{"compound": "NaCs₂Sb", "space_group": "P6₃/mmc, hexagonal", "system": "gap: own, wavelength: 589, thickness: 500", "method": "DFT-r2SCAN", "birefringence (λ = 589 nm)": 0.663}
{"compound": "Mg₂Li₄ON₂", "space_group": "P3m1, trigonal", "method": "an independent-particle absorption spectrum (r2SCAN+rVV10, shifted to HSE06's gap)", "birefringence (λ = 589 nm)": 0.045, "optical constant n at 589 nm": 2.10, "calculated optical absorption edge minus bandgap [eV]": 0.19}